DFT results

AZTS (Ag2ZnSnS4) [I-42m], (110) facet, half a plane of Ag2S2 termination above ZnSnS2, from the bulk band edges / DFT-HSE06 / surface ionization potential: 6.62 eV
ordered Mg0.75Zn0.25O [Pmn21] / DFT-HSE06 / mean atomic volume: 11.8 Å³ per atom
Ge3O4 [P42/mbc], V_O center, site 8g at 0.33 0.83 0.25 / r²SCAN with HSE06 band edges (remark: further charges may be stable) / (2-/-) CTL above the VBM: 2.27 eV / (2-/-) CTL below the CBM: 0.91 eV
MgTaRu2 [Fm-3m] / AM05 / average DOS within approximately ±0.2 eV of the Fermi level: 0.747 states/eV per atom / mean magnitude of the group velocity on the Fermi surface: 4.122 10⁵ m/s
BiRh3O6 [Cmmm], at 600 K / DFT-r2SCAN / wavenumber below which modes carry 50% of the heat in a polycrystal with 100 nm grains: 116 1/cm / wavenumber below which modes carry 90% of the heat in a polycrystal with 100 nm grains: 288 1/cm
Ni19Ge12 [C2], (001) surface, ending in NiGe3 over 3 Ni / DFT-r2SCAN / E_vac − EF: 4.49 eV
cubic diamond (carbon), (Si_C + As_C) complex / DFT-HSE06 (remark: shallow levels aren't counted) / q_max (most positive stable charge): 1 e / min. stable charge state: -1 e
ordered Mg2.5Zn2.5Pd [Immm] / DFT-r2SCAN / hyperbolic spectral bandwidth Δ(ħω): 0.00 eV / average imaginary part of the interband relative permittivity (800–2500 nm): 45